| Formula | Space group | Functional | Volume of the unit cell [Å³] | Number of atoms in the cell |
|---|---|---|---|---|
| SrZrV2O8 | P-3m1 | HSE06 hybrid DFT | 188.3 | 12 |